DFT results

Compound	Symmetry	Case	Method	Remark	Result	experiment
Hg0.0625Cd0.9375S/AlAs0.375Sb0.625 on InP(110)	-	-	HSE06 with spin–orbit coupling	this method failed a lab check: barrier for electrons	electron barrier from the first layer into the second 0.957 eV	-
AlN	P4_2/mnm	(1 1 0)-oriented surface, 16.8 Å thick	DFT-HSE06	-	surface electron affinity 2.8 eV	AlN (wurtzite, P63mc): surface electron affinity 1.9 eV (298 K)
double perovskite Ba2NiMoO6	-	start: r²SCAN	G0W0@r2SCAN	-	band gap by G0W0 from r2SCAN 2.97 eV; least direct gap within one spin by G0W0 from r2SCAN 2.98 eV; splitting of the conduction edge between the spins by G0W0 from r2SCAN 0.00 eV; splitting of the valence edge between the spins by G0W0 from r2SCAN 0.00 eV	-
MnRh4In3	P4/mmm	-	r2SCAN+DMFT at 600 K with a fixed double counting	-	magnetic ions' share of the states at the poorer edge of the gap by DMFT, taken as 0 if there is no gap or a wide band sets it 0.00 %	-
ordered Sc0.25In0.25Al0.5N	P-4m2	biaxially strained by +2.4% in the (100) plane, cell otherwise fixed	rSCAN	-	energy relative to the unstrained cell 17.84 meV/atom; mean in-plane stress, positive in tension 9.289 GPa	-
La3Rh2Ge4	C2/m	-	DFT-r2SCAN	-	absorption of a small sphere in water (400 to 700 nm) 16 μm²/μm³; absorption of a small sphere in water (700 to 1350 nm) 6.3 μm²/μm³	-
cubic GeTe(110)/B2O3(01-11)	-	-	r2SCAN+rVV10 with HSE06 band edges	-	valence offset (film less substrate) 5.11 eV; conduction offset (film less substrate) -3.12 eV	-
K3PaV2O8	C2/m	-	DFT-r2SCAN	-	distance to the next valence band of its spin 0.00 eV	-
Hf2NbFe	P4/mmm	-	DFT-r2SCAN	-	states at Fermi level with spin-orbit coupling 0.72 per eV per atom; cohesive energy with spin-orbit coupling 5.76 eV/atom	-
KEuPdO3	C2/m	-	DFT-HSE06	-	calculated band gap 2.0 eV	-
scheelite-type LuVO4	I4_1/a	substitutional Cr impurity at the Lu site	r2SCAN with HSE06 band edges	-	transition level above valence band (+3/+2) 0.69 eV; transition level below conduction band (+3/+2) 3.49 eV; transition level above valence band (+2/+1) 0.83 eV; transition level below conduction band (+2/+1) 3.35 eV; transition level above valence band (+1/0) 0.97 eV; transition level below conduction band (+1/0) 3.21 eV	-
Li2MgBr4	Cmmm	electron carriers	HSE06 with spin–orbit coupling	-	Seebeck coefficient at 600 K (doping 1e+18 per cm³) -436 μV/K; Seebeck coefficient at 600 K (doping 1e+19 per cm³) -243 μV/K; Seebeck coefficient at 600 K (doping 1e+20 per cm³) -87 μV/K	-